First-principles data

Within SevenNet-l3i5 (machine-learned potential), the lead hafnium titanium oxide Pb2HfTiO6 [#38] is found to have a unit cell volume of 279.0 Å³ and a number of formula units Z of 2.
Cr5Nb2W2O18 [P-421m] was studied in r²SCAN+U, where its volume of the unit cell equals 577.3 Å³ and its number of formula units Z equals 2.